Task: estimate the PET-OMAD-S (machine-learned potential) result for ZrAu<sub>2</sub>Al in Fm-3m, #225.
Answer: unit cell volume (16 atoms) 282.9 Å³

Q: What does rev-vdW-DF2 give for TlOH in R3m, #160?
A: The cell volume (hexagonal axes, 9 atoms) is 168.2 Å³.